compound	space group	functional	result
Mo6AlGe	P-4m2	r²SCAN	conventional cell volume 241.1 Å³; number of atoms in the cell 16; volume per atom 15.07 Å³
D1a Ni4W	-	BEEF-vdW	unit cell volume 118.6 Å³; number of formula units Z 2
CrWF7	P-1	r²SCAN+U+rVV10	volume of the unit cell 477.7 Å³; number of atoms in the cell 36
NbB (niobium monoboride)	Pnma	GGA-PBEsol	cell volume (Z = 4) 89.92 Å³
CuCrS2	R3m	PBE0	volume of the unit cell (hexagonal axes) 198.2 Å³; number of formula units Z 3
ZrTiO4	I41/a	MACE-MPA-0 (machine-learned potential)	unit cell volume (24 atoms) 269.0 Å³
Sc5AlN6	P31m	GGA-PBEsol	unit cell volume 151.3 Å³; number of atoms in the cell 12
AgAuIn2Bi2 intermetallic	F222	r²SCAN	unit cell volume (24 atoms) 599.0 Å³